Simulation summary

DFT (PBEsol) run on Ag3Ca2Sn in No. 166 finished: cell volume V (hexagonal axes, Z = 3) = 398.5 Å³
LAK run on ordered Sr0.25Ca0.75S in No. 166 finished: unit cell volume (hexagonal axes, 24 atoms) = 592.1 Å³
r2SCAN+rVV10 run on In4Te3 in No. 58 finished: volume of the unit cell = 898.5 Å³, number of formula units Z = 4
PBEsol+D3(BJ) run on BaGe2 in No. 164 finished: unit-cell volume = 78.17 Å³, number of formula units Z = 1
DFT (PBEsol) run on Co4NbSc in No. 216 finished: conventional cell volume = 298.9 Å³, number of atoms in the cell = 24
r2SCAN+rVV10 run on GeI2La2 in No. 166 finished: unit cell volume (hexagonal axes) = 562.2 Å³, number of atoms in the cell = 15, volume per atom = 37.48 Å³
DFT (PBEsol) run on AgSe2Y in No. 10 finished: unit cell volume (Z = 2) = 200.7 Å³
r2SCAN-L run on C2PSbY4 in No. 187 finished: unit-cell volume = 166.7 Å³, number of formula units Z = 1
r2SCAN meta-GGA run on FK3O4Se in No. 140 finished: unit cell volume = 606.1 Å³, number of atoms in the cell = 36
PBEsol+D3(BJ) run on Br2CaCsI in No. 51 finished: unit cell volume = 372.0 Å³, number of atoms in the cell = 10
DFT (PBE) run on Fe6Ga2Ge4Y in No. 63 finished: volume of the conventional unit cell = 729.0 Å³, number of atoms in the cell = 52
BEEF-vdW run on BaMnO6W in No. 149 finished: unit-cell volume (9 atoms) = 134.6 Å³, volume per atom = 14.96 Å³
r2SCAN+rVV10 run on Ba3O5S2Sn2 in No. 123 finished: volume of the conventional unit cell = 427.2 Å³, number of formula units Z = 2
r2SCAN+rVV10 run on Ag2SnTe2S in Cmc21 finished: volume of the conventional unit cell (24 atoms) = 711.4 Å³, volume per atom = 29.64 Å³
r2SCAN+rVV10 run on C6H9Cl3O3 in P21 finished: volume of the conventional unit cell (42 atoms) = 480.1 Å³
DFT (PBEsol) run on Co2Fe3Ni2 in No. 160 finished: cell volume (hexagonal axes) = 218.3 Å³, number of formula units Z = 3
MACE-MPA-0+D3(BJ) (machine-learned potential) run on B3 OZn finished: unit-cell volume = 97.28 Å³, number of formula units Z = 4
DFT-LDA run on Rh2TiZn in No. 123 finished: volume of the unit cell = 53.48 Å³, number of formula units Z = 1, volume per atom = 13.37 Å³
DFT (PBEsol) run on ordered Co2Si0.25Ge0.75 in No. 187 finished: unit cell volume (12 atoms) = 130.7 Å³
SevenNet-l3i5 (machine-learned potential) run on PbLa2O4 in Cmcm finished: unit-cell volume = 511.8 Å³, number of atoms in the cell = 28, volume per atom = 18.28 Å³
r2SCAN meta-GGA run on AlC18Rh17V36 in No. 187 finished: cell volume = 820.1 Å³, number of formula units Z = 1
r2SCAN meta-GGA run on CTiV in No. 109 finished: unit cell volume (Z = 8) = 287.0 Å³, volume per atom = 11.96 Å³
AM05 run on O4SeSr in No. 14 finished: cell volume = 355.7 Å³, number of atoms in the cell = 24
DFT (PBEsol) run on MnO3Pt in No. 148 finished: cell volume (hexagonal axes) = 333.1 Å³, number of formula units Z = 6